Calculated properties

orthorhombic C$_{4}$H$_{8}$Cl$_{3}$MnN (space group Cmc2$_{1}$) | r²SCAN + SOC | magnetic anisotropy constant: 0.0062 MJ/m³ | magnetic anisotropy energy: 0.0076 meV per magnetic atom